First-principles data

compound  space group  method  result
Li3CrH7  Cm  r2SCAN  E(VB) − E(VB−1) in the spin channel of the valence-band maximum 0.00 eV
TiCr2La2RaO9  #65  r2SCAN+U  E(VB) − E(VB−1) in the spin channel of the valence-band maximum 0.00 eV
RbYNiS3  P21/m  r2SCAN+rVV10  E(VB) − E(VB−1) in the spin channel of the valence-band maximum 0.14 eV
Ti2Cu2La2Ra2O11  #123  r2SCAN  E(VB) − E(VB−1) in the spin channel of the valence-band maximum 0.00 eV
MnBa2Se3  #62  r2SCAN+rVV10  E(VB) − E(VB−1) in the spin channel of the valence-band maximum 0.00 eV
NaNi4(CO3)3(OH)3·3H2O  #173  r2SCAN+U+rVV10  E(VB) − E(VB−1) in the spin channel of the valence-band maximum 0.00 eV
UKRb2Cl6  #12  r2SCAN+U  E(VB) − E(VB−1) in the spin channel of the valence-band maximum 0.00 eV
PbMnInBr5  C2/c  r2SCAN+U+rVV10  E(VB) − E(VB−1) in the spin channel of the valence-band maximum 0.04 eV
NaCu4O9P2Cl  #14  r2SCAN  E(VB) − E(VB−1) in the spin channel of the valence-band maximum 0.01 eV
MnCoRbCl6  #1  r2SCAN+U+rVV10  E(VB) − E(VB−1) in the spin channel of the valence-band maximum 0.22 eV
SnMnAg2Cl6  #148  r2SCAN+U+rVV10  E(VB) − E(VB−1) in the spin channel of the valence-band maximum 0.07 eV
Ce2OC2N4  #15  r2SCAN  E(VB) − E(VB−1) in the spin channel of the valence-band maximum 0.00 eV; E_VBM − E_VBM(opposite spin) 2.31 eV
Fe2CeBr8  #12  r2SCAN+U+rVV10  E(VB) − E(VB−1) in the spin channel of the valence-band maximum 0.00 eV
VNbMg2O6  #146  r2SCAN+U  E(VB) − E(VB−1) in the spin channel of the valence-band maximum 0.06 eV
MgV6O5F19  P1  r2SCAN+U+rVV10  E(VB) − E(VB−1) in the spin channel of the valence-band maximum 0.40 eV
PuSrLiCl6  #163  r2SCAN+rVV10  E(VB) − E(VB−1) in the spin channel of the valence-band maximum 0.00 eV; E_VBM − E_VBM(opposite spin) 2.46 eV
CoWO3F2  Cmcm  r2SCAN+U  E(VB) − E(VB−1) in the spin channel of the valence-band maximum 0.00 eV
TcCs5O4Cl2  #38  r2SCAN+rVV10  E(VB) − E(VB−1) in the spin channel of the valence-band maximum 0.04 eV
cubic MnTlCl3  -  r2SCAN+U+rVV10  E(VB) − E(VB−1) in the spin channel of the valence-band maximum 0.00 eV